{"compound": "TiMo₂N", "space_group": "P6₃/mmc", "method": "DFT (PBEsol)", "density of electronic states g(E) within roughly 0.2 eV on either side of the Fermi level [states/eV per atom]": 0.678}
{"compound": "CuNi₂Ir₃", "space_group": "P4mm", "method": "vdW-DF-C09", "density of electronic states g(E) within roughly 0.2 eV on either side of the Fermi level [states/eV per atom]": 1.444}
{"compound": "SnCdCu₂SeTe₃", "space_group": "Cm", "system": "ε_[100] = -3%, uniaxial", "method": "vdW-DF3-opt1", "density of electronic states g(E) within roughly 0.2 eV on either side of the Fermi level [states/eV per atom]": 0.065}
{"compound": "Ga4AlN4As", "space_group": "Imm2", "method": "rMS-RPBEl", "density of electronic states g(E) within roughly 0.2 eV on either side of the Fermi level [states/eV per atom]": 0.083}
{"compound": "Lu4N3", "space_group": "I4/mmm", "method": "hybrid DFT (HSE06)", "density of electronic states g(E) within roughly 0.2 eV on either side of the Fermi level [states/eV per atom]": 0.235}
{"compound": "Ni₂Pt₂Cr", "space_group": "C2/m", "method": "DFT (PBEsol)", "remark": "not the ground state", "density of electronic states g(E) within roughly 0.2 eV on either side of the Fermi level [states/eV per atom]": 1.149, "spin polarization near the Fermi level [%]": 21.14, "Voigt–Reuss–Hill shear modulus [GPa]": 114.7, "Young's modulus (Voigt–Reuss–Hill average) [GPa]": 298.0, "highest spin magnetic moment among all atomic sites [μB]": 0.787, "Poisson's ratio (Voigt–Reuss–Hill average)": 0.298}
{"compound": "GaIn₃", "space_group": "Pm-3m", "method": "BEEF-vdW", "density of electronic states g(E) within roughly 0.2 eV on either side of the Fermi level [states/eV per atom]": 0.580}
{"compound": "LaIr2Al2", "space_group": "P4/nmm", "system": "(100) surface, 10.7 Å film", "method": "DFT (PBEsol)", "remark": "doubtful", "density of electronic states g(E) within roughly 0.2 eV on either side of the Fermi level [states/eV per atom]": 0.588}
{"compound": "MoW₅Ta₄(110) surface", "space_group": "P4/mmm", "system": "film thickness 6.8 Å", "method": "hybrid DFT (HSE06)", "density of electronic states g(E) within roughly 0.2 eV on either side of the Fermi level [states/eV per atom]": 0.739}
{"compound": "CuInO", "space_group": "Cmme", "system": "P = 7.5 GPa", "method": "DFT (r2SCAN)", "density of electronic states g(E) within roughly 0.2 eV on either side of the Fermi level [states/eV per atom]": 0.148}
{"compound": "Ni₄VS₄", "space_group": "I-42m", "method": "r2SCAN+rVV10", "density of electronic states g(E) within roughly 0.2 eV on either side of the Fermi level [states/eV per atom]": 1.008}
{"compound": "Sn₂Te₂Se", "space_group": "R-3m", "system": "freestanding sheet, 1L", "method": "optB86b-vdW", "remark": "doubtful: the k-mesh, or the interpolation on it, may be too coarse", "density of electronic states g(E) within roughly 0.2 eV on either side of the Fermi level [states/eV per atom]": 0.487}